Computed values

monoclinic Ba6Pt2P [No. 12]
functional: r2SCAN+rVV10
formation energy relative to the convex hull: 35 meV atom⁻¹
E_coh: 4.01 eV per atom
density of states at the Fermi level: 0.45 per eV per atom
Sommerfeld parameter γ from the bare DOS at EF: 9.45 mJ/(mol K²)
ρ: 4.96 g/cc
ΔEf with SOC: -0.736 eV per atom

Ca2LaTaO6 [Pc]
functional: DFT (r2SCAN)
S_vib(50 K): 17 J/(mol K)
S_vib(100 K): 60 J/(mol K)
S_vib(200 K): 148 J/(mol K)
S_vib(298 K): 222 J/(mol K)
S_vib(600 K): 376 J/(mol K)
S_vib(1000 K): 499 J/(mol K)

monoclinic ZrPO4 [No. 8]
functional: DFT (r2SCAN)
heat capacity Cv at 50 K: 13.2 J/(mol K)
heat capacity Cv at 100 K: 40.8 J/(mol K)
heat capacity Cv at 200 K: 79.8 J/(mol K)
heat capacity Cv at 298 K: 102.0 J/(mol K)
heat capacity Cv at 600 K: 132.0 J/(mol K)
heat capacity Cv at 1000 K: 142.2 J/(mol K)

trigonal Ti3TaAl2C2 [No. 156]
functional: PBEsol+DMFT at 600 K with a fixed double counting
share of the density of states projected onto magnetic ions at the poorer gap edge in dynamical mean-field theory (0 if there is no gap or a wide band sets it): 0.00 %
electronic heat capacity coefficient by DMFT: 6.64 mJ/(mol K²)

AuSiAs [C2]
functional: DFT (r2SCAN)
S_vib(50 K): 11.1 J/(mol K)
S_vib(100 K): 31.8 J/(mol K)
S_vib(200 K): 66.9 J/(mol K)
S_vib(298 K): 92.7 J/(mol K)
S_vib(600 K): 141.9 J/(mol K)
S_vib(1000 K): 179.4 J/(mol K)

rhombohedral Ti2W3 [No. 166]
functional: PBEsol+DMFT
linear specific heat coefficient γ: 14.705 mJ/(mol K²)

V15Cr [Cmmm]
functional: DFT (r2SCAN)
formation energy relative to the convex hull: 5 meV atom⁻¹
E_coh: 4.59 eV per atom
density of states at the Fermi level: 1.47 per eV per atom
Sommerfeld parameter γ from the bare DOS at EF: 55.5 mJ/(mol K²)
ρ: 6.40 g/cc

orthorhombic HfPdGe [No. 62]
functional: PET-OMAD-S (machine-learned potential)
coefficient of linear expansion at 300 K averaged over the three principal axes: 10.34 ppm/°C
mean Gruneisen parameter ⟨γ⟩ (300 K): 1.996
heat capacity Cp at 300 K: 72.54 J/(mol K)
entropy at 298.15 K: 105.96 J/(mol K)